* NiAl2Cr3S8 in R3m: r2SCAN dNN(Ni–S) 2.22 angstrom, dNN(Al–S) 2.28 angstrom, dNN(Cr–S) 2.37 angstrom